DFT results

crystal  symmetry  theory  HSE06 hole DOS mass [mₑ]
ordered Ge0.75Si0.25S2  I-4  HSE06 with spin-orbit coupling where it matters, at 300 K  4.10